DFT results

| formula | symmetry | functional | result |
|---|---|---|---|
| Li8AuIn2 | R-3m | r²SCAN | volume of the unit cell (hexagonal axes, 33 atoms) 570.2 Å³; volume per atom 17.28 Å³ |
| Cr2Mn3In | P4/mmm | MACE-MPA-0 (machine-learned potential) | volume of the unit cell (6 atoms) 80.43 Å³ |
| V3HfC2N2 | No. 47 | GGA-PBEsol | volume of the unit cell 76.31 Å³; number of formula units Z 1 |
| GaAl3Sc4O12 | No. 146 | SevenNet-l3i5 (machine-learned potential) | volume of the unit cell (hexagonal axes) 630.1 Å³; number of formula units Z 3 |
| WCoNi2Ge2 | P4mm | r²SCAN | volume of the unit cell 78.50 Å³; number of atoms in the cell 6; volume per atom 13.08 Å³ |
| La2Ni2ON3 | Fmmm | GGA-PBEsol | volume of the unit cell (Z = 4) 406.8 Å³; volume per atom 12.71 Å³ |
| BaGe2F | No. 129 | GGA-PBEsol | volume of the unit cell (8 atoms) 174.0 Å³ |
| CuErO2 | No. 166 | r²SCAN+U | volume of the unit cell (hexagonal axes, Z = 3) 178.2 Å³; volume per atom 14.85 Å³ |
| GaRhRuFe | No. 216 | r²SCAN | volume of the unit cell 212.8 Å³; number of atoms in the cell 16 |
| SnGe | No. 44 | PET-MAD-S 1.6 (machine-learned potential) | volume of the unit cell 581.6 Å³; number of formula units Z 10 |
| ilmenite-type VCuO3 | No. 148 | r²SCAN | volume of the unit cell (hexagonal axes, Z = 6) 296.6 Å³; volume per atom 9.888 Å³ |
| SnGeO4 | P-421m | GGA-PBE | volume of the unit cell 133.8 Å³; number of formula units Z 2 |
| wurtzite InN | No. 186 | LDA | volume of the unit cell (Z = 2) 60.43 Å³; volume per atom 15.11 Å³ |
| powellite (MoCaO4) | - | HSE06 | volume of the unit cell 315.6 Å³; number of atoms in the cell 24 |
| Co7Ti | No. 225 | MEAM (force field) | volume of the unit cell 366.9 Å³; number of formula units Z 4 |
| Rh2CuSn | P4/mmm | r²SCAN | volume of the unit cell 58.60 Å³; number of formula units Z 1; volume per atom 14.65 Å³ |
| GeSiSe3 | No. 74 | r²SCAN | volume of the unit cell 516.6 Å³; number of formula units Z 4; volume per atom 25.83 Å³ |
| Sn2GaLi | No. 141 | r²SCAN | volume of the unit cell (16 atoms) 403.5 Å³ |
| MnNaB2O5 | No. 15 | r²SCAN | volume of the unit cell 375.8 Å³; number of formula units Z 4 |
| CdBr2 | C2/m | PET-OMAD-S+D3(BJ) (machine-learned potential) | volume of the unit cell 321.5 Å³; number of atoms in the cell 12 |
| Rh3Ru | No. 44 | GGA-PBE | volume of the unit cell (Z = 2) 111.9 Å³ |
| BiCa4SeSI | No. 119 | GGA-PBEsol | volume of the unit cell 455.8 Å³; number of atoms in the cell 16 |
| Bi6S2Te7 | No. 12 | rev-vdW-DF2 | volume of the unit cell (30 atoms) 992.4 Å³ |
| Cd7Se6Te | No. 12 | PET-OMat-S (machine-learned potential) | volume of the unit cell 686.8 Å³; number of formula units Z 2; volume per atom 24.53 Å³ |